compound, symmetry, case, method, remark, result, observed
Hg3 K2 S8 Si2, C2, -, r2SCAN+rVV10, -, field gradient Vzz (K) -0.47 ×10²¹ V/m²; field gradient's asymmetry (K) 0.74; quadrupole coupling size (K) 0.692 MHz; highest NQR line (K) 0.376 MHz; field gradient Vzz (Si) 1.43 ×10²¹ V/m²; field gradient's asymmetry (Si) 0.99, -
Ag2 Br2 Cl2 Mg1, Cmmm, -, DFT (LDA), -, calculated band gap 0.85 eV, -
As1 Mn2 S6 Tl2, C2/m, -, DFT (r2SCAN), -, site moments (Mn) 3.54 μB, -
2H-strontium nickelate, -, 3d5/2 core orbital of strontium, r2SCAN+U, -, binding energy from the valence band top 131.95 eV, -
F6 Fr1 Nb1, P4_2/mcm, -, DFT (r2SCAN), -, energy above hull 0.0 meV/atom; density 4.08 g/cm³; formation energy with spin-orbit coupling -3.388 eV/atom, -
Cl1 H1 In1, I4/mmm, -, hybrid DFT (HSE06), -, calculated band gap 3.47 eV, -
C1 Nb2 S1 Te1, P3m1, -, r2SCAN+rVV10, -, bulk modulus 73 GPa, -
As2 Be1, C2/c, -, r2SCAN + SOC, "The undoped crystal's own electrons and holes change the coefficient by 10 μV/K or more up to 10¹⁸ per cm³ at 600 K and up to 10¹⁹ at 900 K, and the second set's often at heavier doping and lower temperature too. Those values hang on the gap, and on giving electrons and holes the same relaxation time. r2SCAN usually makes a gap too narrow. HSE06 gives these bands a gap of 0.92 eV", "undoped Seebeck coefficient (third, 300 K) 6 μV/K; undoped Seebeck coefficient (third, 600 K) 18 μV/K; undoped Seebeck coefficient (third, 900 K) 45 μV/K", -
melilite-type Ba2ZnGe2OS6, -, holes, HSE06 + SOC, -, highest power factor over relaxation time (300 K) 14 ×10¹⁰ W/(m K² s); highest power factor over relaxation time (600 K) 16 ×10¹⁰ W/(m K² s), -
N3 Sc2 Zr1, Immm, -, SevenNet-l3i5 (machine-learned potential), -, lowest optical phonon at the zone centre (negative if imaginary) 168.2 cm⁻¹, -
Ca3 S8 Sr3 Ti1, R-3m, at 300 K, r2SCAN+rVV10, -, median free path (heat carriers) 50 nm; median speed (heat carriers) 2.9 km/s; median lifetime (heat carriers) 17 ps, -
C12H12CdN4O5S, P-1, -, r2SCAN+rVV10, -, "electrons per atom (filled shells, N 2p) 3.7; band centre from the valence band top (filled shells, N 2p) -4.90 eV; electrons per atom (filled shells, H 1s) 0.6; band centre from the valence band top (filled shells, H 1s) -6.71 eV; electrons per atom (filled shells, S 3p) 3.7; band centre from the valence band top (filled shells, S 3p) -3.17 eV", -
Fm-3m Au(111) on F-43m GaSb(111)A, -, -, r2SCAN+rVV10 with HSE06 band edges, this method failed a lab check: a barrier's change between two metals on one substrate, electron barrier 0.474 eV; hole barrier 0.140 eV, "Au on GaSb: Schottky barrier for electrons 0.6 eV (298 K, vacuum-cleaved surface, photoresponse), Schottky barrier for holes 0.07 eV (interface Fermi level above valence-band maximum)"
F5 Mg1 Rh1, C2/c, -, DFT (r2SCAN), -, density 4.11 g/cm³, -
Cu1 H2 O12 Se4 Sr2, P-1, -, r2SCAN+U, -, volume 14.3 Å³ per atom, -
zirconia/rhenium interface, -, -, r2SCAN with HSE06 band edges, a learned potential made the glass; doubtful, hole barrier 3.611 eV, -
Al2 Au1 Cu1 O4, P-6m2, -, DFT (r2SCAN), -, energy above hull 77 meV/atom; cohesive energy 5.42 eV/atom; density 7.46 g/cm³; formation energy with spin-orbit coupling -2.183 eV/atom, -
Au3 Cr1, Pm-3m, -1% biaxial strain in the (001) plane, DFT (r2SCAN), -, density of states within about 0.2 eV of the Fermi level 0.334 states/eV per atom; mean Fermi velocity 6.690 10⁵ m/s; spin polarisation near the Fermi level -13.81 %; largest spin moment on one atom 4.058 μB; orbital moment of the most magnetic element -0.026 μB; energy relative to the unstrained cell 1.258 meV/atom, -
SrMgIn6, P4/mmm, -, DFT (r2SCAN), -, width of hyperbolic range 0.00 eV; mean interband ε2 from 800 to 2500 nm 48, -
amorphous Zr59Hf41 oxide, -, -, r2SCAN+rVV10, a learned potential made the glass, density 7.12 g/cm³, -
Co4 P4 Ta5, I4/m, -, DFT (r2SCAN), -, field gradient Vzz (Co) -2.45 ×10²¹ V/m²; field gradient's asymmetry (Co) 0.65; quadrupole coupling size (Co) 24.9 MHz; highest NQR line (Co) 5.10 MHz; field gradient Vzz (P) -1.86 ×10²¹ V/m²; field gradient's asymmetry (P) 0.63, -
PdZn3, Pmmn, -, DFT (r2SCAN), -, shear modulus 43.2 GPa; Young's modulus 117 GPa; Poisson ratio 0.35; density 9.06 g/cm³; hydrostatic bulk modulus 130 GPa; universal anisotropy index 0.93, -
Ga11 Li1 Nb18, C2, -, DFT (r2SCAN), -, shear modulus 103 GPa; Young's modulus 257 GPa, -
Ni2 Pt1 Zr1, Cmcm, -, DFT (r2SCAN), -, nearest neighbours (Ni–Pt) 2.57 Å; nearest neighbours (Zr–Ni) 2.65 Å, -